Formula & Symmetry & Method & Remark & Result \\
\hline
potassium bismuth sulfide (KBiS$_{2}$) & C2/c & PBEsol & - & volume of the conventional unit cell 459.5 Å³; number of atoms in the cell 16 \\
barium mercury oxide (BaHgO$_{2}$) & R$\bar{3}$m & PBEsol & doubtful & unit-cell volume (hexagonal axes, 12 atoms) 279.1 Å³ \\